crystal & symmetry & theory & volume of the conventional unit cell (32 atoms) [Å³] \\
\hline
tetragonal Fe$_5$B$_2$Ge & I4/mcm & DFT (r2SCAN) & 328.7 \\